Bi3 Co1 Lu3 Pt2 (No. 44) | DFT (PBEsol) | unit-cell volume 409.0 Å³ | number of formula units Z 2
Al2 Ga1 Sb3 (No. 156) | PET-MAD-S 1.6 (machine-learned potential) | volume of the unit cell 176.0 Å³ | number of atoms in the cell 6
Ag1 Al3 As2 Se2 (No. 5) | hybrid DFT (HSE06) | unit-cell volume (16 atoms) 379.0 Å³ | volume per atom 23.69 Å³
Co3B2 (Imma) | MACE-MPA-0 (machine-learned potential) | unit-cell volume 181.9 Å³ | number of formula units Z 4 | volume per atom 9.094 Å³
Br2 I1 La1 (No. 36) | rVV10 | volume of the unit cell 555.5 Å³ | number of atoms in the cell 16 | volume per atom 34.72 Å³
Al1 Cs1 F4 (No. 125) | DFT (PBE) | cell volume V (Z = 2) 259.2 Å³
Co6 Ga1 Sc12 (No. 204) | DFT (r2SCAN) | cell volume V (Z = 2) 711.7 Å³
Ti4ZnC2S (P-6m2) | DFT (PBEsol) | volume of the unit cell (8 atoms) 102.3 Å³ | volume per atom 12.78 Å³
Ba3FeTa2O9 (P-3m1) | DFT (PBEsol) | cell volume V (Z = 1) 201.3 Å³
Nb3 Ni8 Rh4 W1 (No. 139) | DFT (r2SCAN) | unit cell volume 410.3 Å³ | number of formula units Z 2 | volume per atom 12.82 Å³
TiCoAl5 (P4/mmm) | DFT (r2SCAN) | unit cell volume 105.4 Å³ | number of atoms in the cell 7
TiMoN2 (P-3m1) | DFT (LDA) | unit cell volume (Z = 1) 37.66 Å³
Ru1 Te6 V3 (No. 148) | DFT (r2SCAN) (remark: not the ground state) | conventional cell volume (hexagonal axes, 30 atoms) 722.8 Å³ | volume per atom 24.09 Å³
cinnabar-type HgSe (P3221) | r2SCAN+rVV10 | unit-cell volume (Z = 3) 156.7 Å³
HfMoGa (Imma) | DFT (PBEsol) | unit-cell volume 202.8 Å³ | number of atoms in the cell 12 | volume per atom 16.90 Å³
Pt1 Sb1 U1 (No. 194) | MACE-MPA-0 (machine-learned potential) | unit-cell volume 125.5 Å³ | number of atoms in the cell 6 | volume per atom 20.92 Å³
Al2 Lu1 O6 Y1 (No. 164) | DFT (PBE) | unit cell volume (Z = 1) 117.0 Å³ | volume per atom 11.70 Å³
Mg1 N4 Sr1 Ti2 (No. 99) | DFT (PBEsol) | volume of the conventional unit cell 106.2 Å³ | number of atoms in the cell 8
S4 Sn1 W1 (No. 187) | PBE+D3(BJ) | unit cell volume 116.9 Å³ | number of formula units Z 1
In1 Rh2 Ti2 (No. 127) | DFT (r2SCAN) | conventional cell volume (Z = 2) 163.2 Å³ | volume per atom 16.32 Å³
CaNi2AgZn2 (P-3m1) | DFT (r2SCAN) | volume of the conventional unit cell (Z = 1) 99.48 Å³
Ga3 Hf1 Rh6 Zr2 (No. 71) | hybrid DFT (HSE06) | volume of the conventional unit cell (Z = 2) 368.3 Å³
K2 P2 Rb2 Zn1 (No. 166) | r2SCAN+rVV10 | unit cell volume (hexagonal axes, Z = 3) 748.0 Å³
Bi1 Ca1 Cs1 (No. 62) | DFT (r2SCAN) | volume of the unit cell (12 atoms) 503.4 Å³ | volume per atom 41.95 Å³
Al1 N4 Sc3 (No. 166) | DFT (r2SCAN) | unit-cell volume (hexagonal axes) 254.3 Å³ | number of atoms in the cell 24 | volume per atom 10.60 Å³
As1 K1 Li2 (No. 59) | AM05 | unit cell volume 187.1 Å³ | number of formula units Z 2
Cs2 F6 In1 Li1 (No. 164) | vdW-DF-cx | unit-cell volume (Z = 1) 182.5 Å³
Cr1 Si4 Ti1 (No. 22) | DFT (r2SCAN) | cell volume (Z = 4) 309.8 Å³ | volume per atom 12.91 Å³
Al4 As1 P2 Sb1 (No. 25) | PBE+D3 | volume of the unit cell 186.1 Å³ | number of formula units Z 1
Al2 O13 V4 (No. 12) | DFT (r2SCAN) | conventional cell volume (Z = 4) 852.0 Å³ | volume per atom 11.21 Å³
O3 Sc2 (No. 12) | rigid-ion Morse (force field) | volume of the conventional unit cell (Z = 4) 243.7 Å³ | volume per atom 12.19 Å³
Ge4 Si1 (No. 160) | GFN1-xTB (tight binding) | cell volume V (hexagonal axes) 715.4 Å³ | number of formula units Z 6